Simulation summary

Task: estimate the SevenNet-l3i5 (machine-learned potential) result for In2Sb2AlP5 in Cm (remark: doubtful: it relaxed to a cell whose proportions differ from the given one's by over 8%).
Answer: unit cell volume (20 atoms) 525.0 Å³

Q: What does r2SCAN give for Mg2HgZnS4 in Cm?
A: The unit cell volume is 361.0 Å³ and the number of formula units Z is 2.

Q: What does AM05 give for LaYO3 in R-3?
A: The unit cell volume (hexagonal axes, Z = 6) is 476.0 Å³ and the volume per atom is 15.87 Å³.

Task: estimate the r2SCAN result for Ni4P3S5 in R3.
Answer: unit cell volume (hexagonal axes, 36 atoms) 512.0 Å³

Q: What does rVV10 give for ordered Sn0.8Ge0.2S0.8Se1.2 in P3m1?
A: The unit cell volume is 374.2 Å³ and the number of atoms in the cell is 15.

Q: What does r²SCAN+U give for In2CrO3 in P-1?
A: The unit cell volume is 706.6 Å³ and the number of atoms in the cell is 48.

Task: estimate the r2SCAN result for Zr8Co3Cu in C222.
Answer: unit cell volume (24 atoms) 441.7 Å³ and volume per atom 18.40 Å³

Q: What does r²SCAN-L give for Mg6SnO8 in Fm-3m?
A: The unit cell volume (60 atoms) is 618.9 Å³.

Q: What does r2SCAN give for TmTl8 in I4/mmm?
A: The unit cell volume (Z = 2) is 511.7 Å³.

Q: What does PBEsol give for Pb2TiSiO6 in P4/mmm?
A: The unit cell volume is 111.6 Å³ and the number of atoms in the cell is 10.

Task: estimate the vdW-DF2 result for NbMn2 in P63/mmc.
Answer: unit cell volume (12 atoms) 168.2 Å³

Task: estimate the PBEsol result for GaB2P2Sb in P3m1.
Answer: unit cell volume 98.79 Å³ and number of atoms in the cell 6

Task: estimate the r²SCAN+U+rVV10 result for CsMgMn2Cl8 in P-3.
Answer: unit cell volume (Z = 1) 313.4 Å³ and volume per atom 26.12 Å³

Task: estimate the PBEsol+D3(BJ) result for Al2Ga2SnSb2Te in C2.
Answer: unit cell volume (16 atoms) 454.5 Å³

Task: estimate the r²SCAN-L result for Ba2PdCuP2 in P-6m2.
Answer: unit cell volume 143.8 Å³ and number of atoms in the cell 6

Task: estimate the r2SCAN result for rhombohedral NiS.
Answer: unit cell volume (hexagonal axes) 244.8 Å³ and number of formula units Z 9